[DFT (r2SCAN)] monoclinic Hf8C4N3 (space group C2/m): K_0 = 239 GPa
[hybrid DFT (HSE06)] rhombohedral FeSb3(PO4)6 (space group R3): calculated smallest direct band-gap energy E_g,dir = 4.70 eV, calculated E_gap with SO coupling = 4.65 eV
[DFT (r2SCAN)] orthorhombic LaAsS (space group Pnma): EFG tensor eigenvalue V_zz for La = 3.24 ×10²¹ V/m², quadrupole asymmetry parameter for lanthanum = 0.97, magnitude of the La quadrupole coupling constant = 16.1 MHz, highest La NQR frequency = 3.11 MHz, EFG tensor eigenvalue V_zz for As = -32.2 ×10²¹ V/m², quadrupole asymmetry parameter for arsenic = 0.26
[r²SCAN with HSE06 band edges] orthorhombic GaAlN2 (space group Pmc21), Si_Al center: trap level E_t − E_v (0/+) = 4.33 eV, donor ionization energy (0/+) = 0.04 eV
[r²SCAN+rVV10] triclinic (HCl)2(Br2) (space group P-1): average net Bader charge per H atom = 0.35 e, average net Bader charge per Br atom = -0.02 e, average net Bader charge per Cl atom = -0.33 e
[DFT (r2SCAN)] tetragonal LaHfRh (space group P4/nmm): elastic modulus c11 = 132 GPa, elastic modulus c12 = 71.7 GPa, elastic modulus c13 = 71.7 GPa, elastic modulus c33 = 122 GPa, elastic modulus c44 = 11.4 GPa, elastic modulus c66 = 36.4 GPa
[DFT (r2SCAN)] tetragonal Cu2MgAsSe4 (space group I-42m): average net Bader charge per Cu atom = 0.45 e, average net Bader charge per Mg atom = 1.64 e, average net Bader charge per As atom = 0.58 e, average net Bader charge per Se atom = -0.78 e
[DFT (PBEsol)] FeCoPt2Ni4 (space group C222): N(E) within ~0.4 eV of E_F = 1.184 states/eV per atom, degree of spin polarisation around E_F = -45.94 %, isotropic shear modulus μ (Hill approximation) = 101.9 GPa, E_Hill = 267.3 GPa, highest Gamma-point phonon wavenumber of the calculated cell = 276.1 cm^-1, largest on-site spin moment = 2.915 Bohr magnetons
[DFT (r2SCAN)] tetragonal Ti2TcHg (space group P4/mmm): density ρ = 9.85 g/cm^3, energy relative to competing phases = -3 meV per atom, atomization energy per atom = 4.39 eV/atom, N(E_F) = 0.74 per eV per atom
[r²SCAN+rVV10] TlInPaBr6 (space group P-31c): electron effective mass = 27.00 m_0
[hybrid DFT (HSE06)] orthorhombic SnTe (tin telluride) (space group Pnma): calculated VBM–CBM gap = 0.5 eV [lab value: SnTe (NaCl type, Fm-3m): band gap 0.18 eV (at L)]
[DFT (r2SCAN)] orthorhombic Gd2Ir2Be (space group Immm): imaginary part of the interband dielectric function at 0.5 eV = 39, imaginary part of the interband dielectric function at 0.75 eV = 36, imaginary part of the interband dielectric function at 1 eV = 30, imaginary part of the interband dielectric function at 1.25 eV = 21, imaginary part of the interband dielectric function at 1.5 eV = 18, imaginary part of the interband dielectric function at 2 eV = 13